First-principles data

r²SCAN gives Sc$_{6}$GeAs$_{2}$Te$_{3}$ (space group C2/m) an energy above hull of 22 meV/atom, a cohesive energy of 4.79 eV/atom, a states at Fermi level of 0.40 per eV per atom, an unenhanced Sommerfeld coefficient of 11.2 mJ/(mol K²), a density of 5.25 g/cm³ and a formation energy with spin-orbit coupling of -1.406 eV/atom.